Simulation summary

Within r2SCAN+rVV10, amorphous Si79Al21 oxynitride with 60% N (remark: a learned potential made the glass) is found to have a constant-volume specific heat (harmonic approximation, 100 K) of 0.189 J/g·K, a constant-volume specific heat (harmonic approximation, 150 K) of 0.345 J/g·K, a constant-volume specific heat (harmonic approximation, 200 K) of 0.486 J/g·K, a constant-volume specific heat (harmonic approximation, 250 K) of 0.609 J/g·K, a constant-volume specific heat (harmonic approximation, 300 K) of 0.713 J/g·K and a constant-volume specific heat (harmonic approximation, 400 K) of 0.867 J/g·K.
Within r2SCAN, Ba2 Bi1 K2 Sb1 (P-4m2) (1 + 1 superlattice) is found to have a volume of 47.8 Å3/atom.
As4 Ca2 Ce1 Th1 (P2/m) was studied in HSE06, where its computed minimum direct energy gap equals 0.86 eV, its computed band gap including spin-orbit coupling equals 0.77 eV and its computed E<sub>g</sub>^dir (with SOC) equals 0.78 eV.
Within r2SCAN, Na2AgScF6 (R3) is found to have a ⟨V<sub>Bader</sub>⟩(Na) of 8.2 Å³, a ⟨V<sub>Bader</sub>⟩(Ag) of 20.6 Å³, a ⟨V<sub>Bader</sub>⟩(Sc) of 8.2 Å³ and a ⟨V<sub>Bader</sub>⟩(F) of 16.0 Å³.
orthorhombic copper germanium selenide was studied in r2SCAN, where its average vibrational frequency of the copper atoms equals 124 cm^-1, its average vibrational frequency of the germanium atoms equals 177 cm^-1 and its average vibrational frequency of the selenium atoms equals 155 cm^-1.
Within r2SCAN, BaY2MnS5 (I4/mcm) is found to have a splitting between the top valence band and the next same-spin band of 0.00 eV.
As3 Ga3 N1 Sb1 (Pmm2) (on the lattice of Ga3AlNAs3) was studied in MS-PBEl, where its N(E) within ~0.2 eV of E<sub>F</sub> equals 0.413 states/eV per atom.
Hf2 Hg1 Ti1 (P4/mmm) was studied in MACE-MPA-0 (machine-learned potential), where its lowest optical phonon frequency at Γ (imaginary shown as negative) equals 60.59 cm^-1.
Within r2SCAN, Mo5 Nb6 Rh1 (Immm) is found to have a L* (CIELAB colour) of 83, an a* of 3, a yellowness (b*) of 5 and a C*<sub>ab</sub> of 6.
a (231)-oriented S5 Sn4 surface (I4/m) was studied in r2SCAN+rVV10, where its surface energy equals 0.27 J m-2.
Within r2SCAN, Mn2NiCuSb2 (R3m) is found to have a L* (CIELAB colour) of 71, an a* of -1, a yellowness (b*) of -9 and a C*<sub>ab</sub> of 10.
Within r2SCAN+SOC, p-type carriers in Al4 Ba1 Ca1 O8 (Imm2) (remark: The holes are so heavy that they may hop rather than move in bands, which the calculation assumes) is found to have a Seebeck coefficient at 300 K and a carrier concentration of 1e+18 cm⁻³ of 753 μV/K, a Seebeck coefficient at 300 K and a carrier concentration of 1e+19 cm⁻³ of 555 μV/K, a Seebeck coefficient at 300 K and a carrier concentration of 1e+20 cm⁻³ of 356 μV/K and a Seebeck coefficient at 300 K and a carrier concentration of 1e+21 cm⁻³ of 155 μV/K.
Ge1 Yb2 (Pnma) was studied in r2SCAN, where its interband imaginary permittivity ε″ at 0.5 eV equals 36, its interband imaginary permittivity ε″ at 0.75 eV equals 36, its interband imaginary permittivity ε″ at 1 eV equals 19, its interband imaginary permittivity ε″ at 1.25 eV equals 13, its interband imaginary permittivity ε″ at 1.5 eV equals 11 and its interband imaginary permittivity ε″ at 2 eV equals 19.
C<sub>10</sub>H<sub>10</sub>CoI (Cmcm) was studied in HSE06, where its computed minimum direct energy gap equals 2.82 eV, its computed band gap including spin-orbit coupling equals 2.55 eV and its computed E<sub>g</sub>^dir (with SOC) equals 2.55 eV.
Ba6P2I3Br (C2/m) was studied in r2SCAN+rVV10, where its minimum Ba–P interatomic distance equals 3.16 angstrom, its minimum Ba–Br interatomic distance equals 3.33 angstrom and its minimum Ba–I interatomic distance equals 3.48 angstrom.
Within PET-OMat-S+D3(BJ) (machine-learned potential), TiSnS4 (P3m1) (-3% biaxial strain in the (0001) plane) is found to have a volume of 19.9 Å3/atom.